Calculated properties

formula	symmetry	functional	conventional cell volume [Å³]	number of atoms in the cell	volume per atom [Å³]
cubic Sc-W-Mo compound ScW7Mo24	Fm-3m	r²SCAN	2021	128	15.79